Computed values

BaSrScBiO6 (R3, No. 146) by r2SCAN (remark: doubtful: the cell and its end members may not have kept one structure) => mixing energy relative to Ba2ScBiO6 and Sr2ScBiO6 in the R-3 structure 12.40 meV per atom